{"compound": "Hf₃ZrO₂", "space_group": "Imma", "method": "DFT-HSE06", "unit cell volume [Å³]": 373.4, "number of formula units Z": 4}
{"compound": "BaNiSnTe₄", "space_group": "I4̄", "method": "DFT-PBE", "unit-cell volume (14 atoms) [Å³]": 448.0}
{"compound": "SrCaBi₂O₆", "space_group": "R3", "method": "r2SCAN+D3(BJ)-ATM", "unit cell volume (hexagonal axes) [Å³]": 452.6, "number of formula units Z": 3, "volume per atom [Å³]": 15.09}
{"compound": "zinc-blende ZnS", "method": "DFT-r2SCAN", "cell volume V (8 atoms) [Å³]": 155.3}
{"compound": "WTa₂N₃", "space_group": "P6̄m2", "method": "DFT-PBEsol", "volume of the conventional unit cell [Å³]": 62.77, "number of atoms in the cell": 6}
{"compound": "layered perovskite distrontium ruthenate", "method": "PET-OMat-S (machine-learned potential)", "unit cell volume (14 atoms) [Å³]": 195.9, "volume per atom [Å³]": 13.99}
{"compound": "In₄As₃Sb", "space_group": "P3m1", "method": "DFT-PBE", "volume of the unit cell [Å³]": 250.2, "number of formula units Z": 1}
{"compound": "MgScNS", "space_group": "P4/mmm", "method": "DFT-PBEsol", "volume of the conventional unit cell (4 atoms) [Å³]": 56.46}
{"compound": "Ga3AlSb4", "space_group": "Amm2", "method": "DFT-PBE", "unit-cell volume (16 atoms) [Å³]": 484.7}
{"compound": "Ta₃Ni₂Ga", "space_group": "P4/mmm", "method": "DFT-r2SCAN", "cell volume V (6 atoms) [Å³]": 88.50}
{"compound": "YCuZn", "space_group": "Imm2", "method": "PET-OMat-S (machine-learned potential)", "unit-cell volume [Å³]": 227.4, "number of formula units Z": 4}
{"compound": "TaMoSe₂Te₂", "space_group": "P6̄m2", "method": "rev-vdW-DF2", "unit cell volume (6 atoms) [Å³]": 140.9, "volume per atom [Å³]": 23.48}
{"compound": "YB4", "space_group": "P4/mbm", "method": "DFT-PBEsol", "unit cell volume (Z = 4) [Å³]": 199.1}
{"compound": "Cd₅MgS₄Te₂", "space_group": "P3m1", "method": "DFT-HSE06", "cell volume [Å³]": 336.6, "number of formula units Z": 1, "volume per atom [Å³]": 28.05}
{"compound": "Ca₄NiO₅", "space_group": "C2/m", "method": "r2SCAN+U", "unit-cell volume (20 atoms) [Å³]": 255.2}
{"compound": "Pb₄HgS₅", "space_group": "I4/mmm", "method": "DFT-r2SCAN", "volume of the unit cell (20 atoms) [Å³]": 520.5}
{"compound": "Sb₂SeTe₂", "space_group": "C2/m", "method": "HSE06+D3", "conventional cell volume (Z = 6) [Å³]": 915.9}
{"compound": "Hf2CuAgGe4", "space_group": "P-4m2", "method": "PET-OMAD-S (machine-learned potential)", "cell volume [Å³]": 132.5, "number of formula units Z": 1}
{"compound": "Ba₂MnSnO₆", "space_group": "R3̄m", "method": "DFT-r2SCAN", "unit-cell volume (hexagonal axes) [Å³]": 831.0, "number of formula units Z": 6, "volume per atom [Å³]": 13.85}
{"compound": "SnReS₄", "space_group": "Cm", "method": "rVV10", "remark": "doubtful: the cells may differ in a second way, such as a distortion that only some of them made, so their differences needn't come from the stated change", "cell volume (Z = 2) [Å³]": 250.7}
{"compound": "Na3BiS4", "space_group": "I-42m", "method": "DFT-PBEsol", "conventional cell volume (Z = 2) [Å³]": 471.6}
{"compound": "VOCl", "space_group": "Pmmn", "method": "revPBE", "remark": "it relaxed far from the starting structure", "unit cell volume [Å³]": 131.0, "number of formula units Z": 2}
{"compound": "Ga2O3", "space_group": "P63mc", "method": "DFT-r2SCAN", "cell volume V (60 atoms) [Å³]": 611.4, "volume per atom [Å³]": 10.19}
{"compound": "EuAsCl", "space_group": "Pnma", "method": "DFT-PBE", "volume of the unit cell (Z = 4) [Å³]": 310.9}